DFT results

Nb$_4$NiSe$_8$ in P6$_3$/mmc, #194 | DFT-r2SCAN | volume of the conventional unit cell: 530.4 Å³ | number of formula units Z: 2
Sr$_4$PBiO in I4mm, #107 | MACE-MPA-0+D3(BJ) (machine-learned potential) | cell volume V (14 atoms): 402.4 Å³ | volume per atom: 28.74 Å³
ScY$_3$O$_6$ in Ia-3, #206 | DFT-r2SCAN | unit cell volume: 1131 Å³ | number of atoms in the cell: 80 | volume per atom: 14.14 Å³
AlIn$_2$BAs$_4$ in Amm2, #38 | DFT-r2SCAN | volume of the unit cell (16 atoms): 368.0 Å³
CrMnP$_2$ in P-3m1, #164 | PET-OMat-S (machine-learned potential) | unit cell volume (4 atoms): 49.80 Å³ | volume per atom: 12.45 Å³
Ti$_2$Hf$_2$O in P4/mmm, #123 | rSCAN | unit cell volume: 80.10 Å³ | number of formula units Z: 1
SrRu2Ga2C in P4/mmm | DFT-r2SCAN | unit cell volume: 96.96 Å³ | number of atoms in the cell: 6 | volume per atom: 16.16 Å³
In3GaP4 in P3m1 | DFT-PBEsol | cell volume (8 atoms): 192.3 Å³